Calculations on ZrScTlS<sub>6</sub> (C2/m) with r²SCAN+rVV10 yield an energy relative to the most stable decomposition products of 26 meV atom⁻¹.

With r²SCAN+rVV10, we obtain for CrNaCl<sub>3</sub> (Pnma) an energy relative to the most stable decomposition products of 14 meV atom⁻¹.